First-principles data

At the DFT-PBEsol level, K2HgO2 (I4/mmm) (remark: doubtful) shows a hole conductivity effective mass (directional harmonic mean) of 2.615 m_0.
According to mBJ, GaAs (+1.5% [110]/[001] shear strain) has a hole conductivity effective mass (directional harmonic mean) of 0.186 m_0. In experiments on unstrained GaAs (zincblende, F-43m), the hole mass is 0.45 m_e.
At the revPBE level, zinc-blende AlAs (F-43m) (at 0.5 GPa) shows a hole conductivity effective mass (directional harmonic mean) of 0.243 m_0.
At the AM05 level, GaBN2 (P3m1) shows a hole conductivity effective mass (directional harmonic mean) of 0.700 m_0.
At the DFT-PBE level, antifluorite Na2Te (ε_biax = -2.4% in the (001) plane) shows a hole conductivity effective mass (directional harmonic mean) of 0.639 m_0, an E_strain of 4.396 meV/atom and a mean in-plane normal stress in the tension-positive convention of -0.906 GPa.
According to GLLB-SC, ZnHgSSe (P3m1) (pressure: 1 GPa) has a hole conductivity effective mass (directional harmonic mean) of 0.218 m_0.
At the r2SCAN+rVV10 level, rhombohedral perovskite KNbO3 (remark: doubtful) shows a hole conductivity effective mass (directional harmonic mean) of 1.670 m_0.
At the DFT-r2SCAN level, cubic diamond (C) (biaxially strained by +1.6% in the (001) plane, cell otherwise fixed) shows a hole conductivity effective mass (directional harmonic mean) of 0.314 m_0, an E_strain of 9.906 meV/atom and a mean in-plane normal stress in the tension-positive convention of 18.50 GPa. Experimentally, unstrained C (diamond, Fd-3m) has a hole mass of 0.75 m_e (300 K, density-of-states).
At the DFT-PBE level, ordered Ge0.25Si0.75O2 (C2) (ε_biax = +1% in the (001) plane) shows a hole conductivity effective mass (directional harmonic mean) of 2.304 m_0, an E_strain of 0.298 meV/atom and a mean in-plane normal stress in the tension-positive convention of 0.540 GPa.
According to DFT-PBEsol, La2Se2S (P-3m1) (remark: doubtful: it relaxed to a cell whose proportions differ from the given one's by over 8%) has a hole conductivity effective mass (directional harmonic mean) of 0.585 m_0, a VRH shear modulus G of 11.99 GPa, an aggregate Young's modulus Y (VRH) of 33.65 GPa, a C11 of 85.77 GPa and a C12 of 63.39 GPa.
According to PBE+D3(BJ), MgZnO2 (P4/mmm) (+3% shear strain between [001] and [100]) (remark: doubtful) has a hole conductivity effective mass (directional harmonic mean) of 0.758 m_0.
According to r2SCAN+D3(BJ)-ATM, Cd3MgZn2O6 (P31m) has a hole conductivity effective mass (directional harmonic mean) of 0.553 m_0.
At the DFT-PBE level, GeSiN2O (P2_1) (remark: doubtful) shows a hole conductivity effective mass (directional harmonic mean) of 7.468 m_0.
At the PBE+D3 level, chalcopyrite AgAlTe2 shows a hole conductivity effective mass (directional harmonic mean) of 0.275 m_0.
According to DFT-PBEsol, B2PSb (P-4m2) (pressure: 4 GPa) has a hole conductivity effective mass (directional harmonic mean) of 0.238 m_0.
At the DFT-PBE level, ordered Cd0.25Zn0.75O (P-43m) (remark: doubtful: the gap is so narrow that the bands may be inverted) shows a hole conductivity effective mass (directional harmonic mean) of 0.197 m_0.
According to DFT-PBE, Zr3N2O3 (Cmc21) (-1.5% biaxial strain in the (001) plane) has a hole conductivity effective mass (directional harmonic mean) of 1.667 m_0, an E_strain of 7.589 meV/atom and a mean in-plane normal stress in the tension-positive convention of -5.428 GPa.
At the DFT-PBEsol level, CsK2P (Fm-3m) (remark: doubtful) shows a hole conductivity effective mass (directional harmonic mean) of 0.828 m_0.
At the DFT-PBE level, MgZn2S2Te (P3m1) shows a hole conductivity effective mass (directional harmonic mean) of 0.274 m_0.
At the WC level, Cd2SSe (P-4m2) (-1.6% biaxial strain in the (001) plane) shows a hole conductivity effective mass (directional harmonic mean) of 0.172 m_0.
At the DFT-PBEsol level, Ba4Hf2ZrTiO12 (I4mm) (-0.5% uniaxial strain parallel to [100]) (remark: doubtful) shows a hole conductivity effective mass (directional harmonic mean) of 1.244 m_0.
According to WC, ordered Ga0.75Al0.25P (Cm) has a hole conductivity effective mass (directional harmonic mean) of 0.272 m_0.
At the DFT-PBE level, CdZnSSe (P3m1) shows a hole conductivity effective mass (directional harmonic mean) of 0.331 m_0.
According to RPBE, rock-salt BaS (ε_biax = -1.5% in the (111) plane) has a hole conductivity effective mass (directional harmonic mean) of 0.624 m_0.
According to DFT-PBEsol, CsCdI2Br (C2) (remark: doubtful) has a hole conductivity effective mass (directional harmonic mean) of 1.501 m_0.
At the SCAN level, HfPt2S6 (P-31m) shows a hole conductivity effective mass (directional harmonic mean) of 0.701 m_0.
According to PBEsol+D3, InB3N4 (P-43m) (-0.75% biaxial strain in the (001) plane) (remark: doubtful) has a hole conductivity effective mass (directional harmonic mean) of 1.054 m_0.
According to WC, ZnO (F-43m) (at 5 GPa) has a hole conductivity effective mass (directional harmonic mean) of 0.362 m_0. In experiments on ZnO (wurtzite, P63mc) at ambient pressure, the hole mass is 0.59 m_e (single value).
At the PBEsol+D3 level, Mg2CdZn3O6 (P3m1) shows a hole conductivity effective mass (directional harmonic mean) of 1.096 m_0.
According to optB88-vdW, HfSiC2 (P3m1) (+1.6% biaxial strain in the (0001) plane) has a hole conductivity effective mass (directional harmonic mean) of 2.281 m_0, an E_strain of 5.316 meV/atom and a mean in-plane normal stress in the tension-positive convention of 3.743 GPa.
According to DFT-PBE, SiGe5N8 (I-4) (-2% biaxial strain in the (001) plane) (remark: doubtful) has a hole conductivity effective mass (directional harmonic mean) of 1.645 m_0.
At the MS2 level, BInP2 (P-4m2) shows a hole conductivity effective mass (directional harmonic mean) of 0.256 m_0.